Computed values

- Ag$_{3}$InF$_{6}$ (space group P$\bar{3}$1c): r²SCAN+rVV10 electron DOS mass 0.45 m₀, DOS effective mass m$_{d}$* for holes 20.53 m₀, minimum CB to CB+1 separation ΔE$_{min}$ around the CBM 1.78 eV, minimum directional electron effective mass 0.42 m₀, electron effective mass in the heaviest direction 0.54 m₀, energy separation between the CBM and the opposite-spin conduction band edge 0.00 eV
- AgGaI$_{2}$Br$_{2}$ (space group P1): r²SCAN+rVV10 ΔE$_{f}$ -0.6 eV/atom
- FeIr$_{4}$ZnGa$_{2}$ (space group P4/mmm): r2SCAN elastic stiffness C11 405 GPa, elastic stiffness C12 156 GPa, elastic stiffness C13 192 GPa, elastic stiffness C33 365 GPa, elastic stiffness C44 127 GPa, elastic stiffness C66 83.0 GPa
- ZnIn$_{2}$O$_{4}$ (space group Pnma), T/K = 300: r2SCAN median phonon group velocity (heat-carrying modes, κ$_{max}$ direction) 2.0 km s⁻¹, median relaxation time of heat-carrying phonons along the highest-κ direction 8.6 ps
- CsRbPb$_{2}$STe$_{2}$ (space group Cm): MACE-MPA-0 (machine-learned potential) (remark: doubtful: it relaxed to a cell whose proportions differ from the given one's by over 8%) bulk modulus B 12 GPa
- ordered Mg$_{0.25}$Zn$_{0.75}$O (space group Cm): r2SCAN heat capacity per unit mass at 300 K 0.552 J/g·K
- amorphous B66Zr16Al13Si5 oxynitride with 38% N: r²SCAN+rVV10 (remark: a learned potential made the glass) harmonic specific heat at 100 K 0.229 J/g·K, harmonic specific heat at 150 K 0.364 J/g·K, harmonic specific heat at 200 K 0.485 J/g·K, harmonic specific heat at 250 K 0.590 J/g·K, harmonic specific heat at 300 K 0.680 J/g·K, harmonic specific heat at 400 K 0.823 J/g·K
- cubic MgZrF$_{6}$: r²SCAN shifted to the HSE06 gap E$_{onset}$ (direct absorption, α = 10/μm) 9.40 eV, coefficient of direct absorption for 589 nm light 0.00 per μm, ideal solar conversion efficiency of a 0.5 micron thick PV cell without phonon-assisted absorption 0.0 %